DFT results

Crystal & Functional & Remark & Result \\
\hline
GaP:Be ([Be] = 10^17.25 cm⁻³, growth temperature 850 °C, anion share 0.2) & HSE (33% exact exchange) with charged-cell correction & - & acceptor level 0.0392 eV \\
(Mg, In)-codoped AlN (10^15.7 and 10^19 cm⁻³, respectively) grown at 1100 °C with anion share 1 under a hydrogen partial pressure of 10^0 bar and post-annealed at 850 °C & HSE (33% exact exchange) & hydrogen from H2 or its compound with the anion, whichever gives it the lower chemical potential & acceptor level 0.908 eV \\
ZnTe:P ([P] = 10^17.9 cm⁻³, growth temperature 750 °C, anion share 0.55) & HSE (33% exact exchange) with Kumagai-Oba correction & - & acceptor level 0.0447 eV \\
Cu2O:Li ([Li] = 10^15 cm⁻³, growth temperature 600 °C, anion share 1) & VASP (PBEsol with hybrid band edges) & - & acceptor level 0.145 eV; log10 of the compensating charge per cm³ 18.15; log10 of the solubility per cm³ 20.27; supersaturation -0.914 eV \\
cubic GaN, doped with 10^15.5 cm⁻³ Mg, grown at 900 °C with anion share 1 and 10^−1 bar of hydrogen, annealed at 900 °C & VASP (PBEsol with hybrid band edges) & hydrogen from H2 or its compound with the anion, whichever gives it the lower chemical potential & acceptor level 0.127 eV \\
diamond (C) synthesized at 1700 °C with beryllium doping at a level of 10^19.1 cm⁻³ & our DFT code (r2SCAN) & - & acceptor level 0.826 eV; supersaturation 3.34 eV \\
beryllium-doped GaP containing 25 mol% GaAs, with a dopant concentration of 10^17.25 cm⁻³, after growth in 10^−1 bar of hydrogen at 600 °C and anion share 0.4 followed by annealing at 475 °C & HSE (33% exact exchange) with charged-cell correction & - & acceptor level 0.0345 eV \\
Ge:Ga ([Ga] = 10^20.37 cm⁻³) grown at 900 °C & HSE (25% exact exchange in Si, 33% in Ge) & - & acceptor level 0.00983 eV \\
WS2:Nb ([Nb] = 10^19.6 cm⁻³, growth temperature 1050 °C, anion share 0.6) & HSE06 with PBEsol spin-orbit shift & - & acceptor level 0.177 eV \\
cubic-phase GaN containing 10^15 magnesium atoms/cm³ and 10^19 indium atoms/cm³, grown in 10^0 bar of hydrogen at 860 °C (anion share 1) and subsequently heat-treated at 850 °C & HSE (33% exact exchange) & hydrogen from H2 or its compound with the anion, whichever gives it the lower chemical potential & acceptor level 0.351 eV \\
SiC (polytype 4H, dopant Be, dopant concentration 10^18/cm³, growth temp. 1900 °C, anion share 1) & VASP (PBEsol) & - & acceptor level 0.293 eV; log10 of the compensating charge per cm³ 16.64; log10 of the solubility per cm³ 18.31; supersaturation -0.0772 eV \\
200 °C-grown SnS + 35% SnSe alloy (anion share 1, Na dopant at 10^18.62 atoms/cm³) & HSE (33% exact exchange) & - & acceptor level 0.00196 eV \\
4H polytype of SiC containing 10^19.5 Zn atoms/cm³ and 10^19.5 Sn atoms/cm³ as dopants after growth at 2175 °C with anion share 1 & VASP (PBEsol) & - & acceptor level 0.367 eV; supersaturation 1.23 eV \\
GaN with 24% AlN, doped with 10^16 cm⁻³ Mg, grown at 950 °C with anion share 1 and 10^0 bar of hydrogen, annealed at 950 °C & VASP (PBEsol with hybrid band edges) & hydrogen from H2 or its compound with the anion, whichever gives it the lower chemical potential & acceptor level 0.695 eV \\
4H-SiC, doped with 10^20 cm⁻³ Al, grown at 2000 °C with anion share 0.5 and 10^−1 bar of hydrogen, annealed at 1200 °C & HSE06 defect energies with charge correction & hydrogen from H2 or its compound with the anion, whichever gives it the lower chemical potential & acceptor level 0.213 eV \\
GaSb:Zn ([Zn] = 10^19.95 cm⁻³, growth temperature 700 °C, anion share 1) & HSE (33% exact exchange) with PBEsol spin-orbit shift & - & acceptor level 0.0106 eV \\
CuGaO2, doped with 10^18.5 cm⁻³ Mg, grown at 650 °C with anion share 1 and copper share 1 & VASP (PBEsol with hybrid band edges) & - & acceptor level 0.452 eV \\
CuGaSe2–40% CuGaS2 solid solution with 10^20.55 cm⁻³ Zn doping, grown at 950 °C (Cu share 1, anion share 1) & HSE (33% exact exchange) & - & acceptor level 0.0585 eV \\
SnS, doped with 10^18.5 cm⁻³ Na, grown at 280 °C with anion share 1 & HSE (33% exact exchange) & - & acceptor level 0.00140 eV \\
Cu2O, doped with 10^18.5 cm⁻³ Na and 10^20.5 cm⁻³ Ag, grown at 950 °C with anion share 1 & HSE06 with PBEsol spin-orbit and vibrational shifts & - & acceptor level 0.145 eV \\
SnO2, doped with 10^17 cm⁻³ Al, grown at 900 °C with anion share 1 & VASP (PBEsol with hybrid band edges) & - & acceptor level 1.02 eV \\